r²SCAN predicts that RhCoAs (No. 62) has a perceptual lightness L* of 75, a CIELAB b* of 0.00 and a C* of 1.
r²SCAN predicts that Sn3La5Br (No. 193) has a perceptual lightness L* of 73, a color coordinate a* of -4, a CIELAB b* of 3 and a C* of 5.
r²SCAN gives Ag2PdMg6 (No. 164) a perceptual lightness L* of 92, a color coordinate a* of -3, a CIELAB b* of 2 and a C* of 4.
r2SCAN+rVV10 gives Cs2BiTe3 (Cmcm) a perceptual lightness L* of 60, a color coordinate a* of 16, a CIELAB b* of -6 and a C* of 17.
r²SCAN gives Y3Ir2Ag (P4/mmm) a perceptual lightness L* of 75, a color coordinate a* of 6, a CIELAB b* of 16 and a C* of 17.
r²SCAN predicts that Sc2Mg2Tc (I4/mmm) has a perceptual lightness L* of 79, a color coordinate a* of 1, a CIELAB b* of 3 and a C* of 3.
r²SCAN predicts that Au2CoSc5 (No. 55) has a perceptual lightness L* of 76, a color coordinate a* of 1, a CIELAB b* of 4 and a C* of 4.
r²SCAN gives InMg3Y4 (No. 166) a perceptual lightness L* of 78, a color coordinate a* of 0.00, a CIELAB b* of -1 and a C* of 1.
r2SCAN+rVV10 predicts that La6SbS5 (C2/m) has a perceptual lightness L* of 47, a color coordinate a* of 1, a CIELAB b* of -18 and a C* of 18.
r²SCAN gives Ta2InS4 (No. 44) a perceptual lightness L* of 62, a color coordinate a* of 1, a CIELAB b* of -3 and a C* of 3.
r²SCAN gives Ni3MgLa2Ge4 (No. 115) a perceptual lightness L* of 72, a color coordinate a* of -1, a CIELAB b* of 1 and a C* of 1.
r²SCAN gives Ag3Pd2Sr4 (No. 12) a perceptual lightness L* of 80, a color coordinate a* of 1, a CIELAB b* of 16 and a C* of 16.